Computed values

crystal	space group	theory	cell volume V (43 atoms) [Å³]	volume per atom [Å³]
trigonal Ni15Ti4O24	P-3m1	r2SCAN+U	433.9	10.09